DFT results

Compound	Space group	System	Theory	Result
MgRhZn	Amm2	+3% biaxial strain in the (100) plane, other dimensions held	PBEsol	lowest optical phonon frequency at Γ (imaginary shown as negative) 72.84 cm⁻¹
Na₂HPO₃ (disodium phosphonate)	No. 14	conduction-band electrons	r2SCAN + SOC	max. power factor/τ (T = 300 K) 7.9 ×10¹⁰ W/(m K² s); max. power factor/τ (T = 600 K) 16 ×10¹⁰ W/(m K² s); max. power factor/τ (T = 900 K) 21 ×10¹⁰ W/(m K² s)